DFT results

Calculations on monoclinic Sr2ZnRhO6 in No. 14 with r2SCAN and HSE06 yield a static k value of 32.8. Calculations on a (121)-oriented surface of tetragonal Al2TeSe4 in No. 87 with r2SCAN+rVV10 yield a specific surface energy of 0.45 J m⁻². With r2SCAN+rVV10, we obtain for bilayer NbOI2 (remark: this method failed a lab check: normal stiffness) a k_n of 39.1 GPa/nm. With r2SCAN+U+rVV10 shifted to the HSE06 gap, we obtain for rhombohedral Cs4MnSb2Br12 in No. 166 a computed blueshift of the absorption onset from the bandgap of 0.41 eV, a direct absorption edge (α = 10 μm⁻¹) of 3.34 eV, a direct optical absorption coefficient α at λ = 589 nm of 0.00 per μm and a photovoltaic efficiency limit of a 0.5 μm film from direct optical transitions of 3.9 %. With SG4, we obtain for rhombohedral Mg2CdCuS4 in No. 160 a volume of 17.0 Å³ per atom. Calculations on gamma′-V2O5 in No. 62 with r2SCAN meta-GGA yield an energy above hull (E_hull) of 19 meV per atom, a cohesion energy of 5.82 eV/atom and a ρ_calc of 3.13 g/cm3. In experiments on V2O5 (Pmmn), the cohesive energy is 5.6292 eV per atom (0 K). In experiments on V2O5 (orthorhombic, Pmmn), the density is 3.35 g/cm³. Calculations on rhombohedral MgZrO3 in No. 161 with MS-B86bl yield a volume of 11.7 Å³ per atom. Calculations on cubic NdPt4In in No. 216 with r2SCAN meta-GGA (remark: 4f moments left out) yield a magnetic moment per atom of 0.00 μ_B/atom.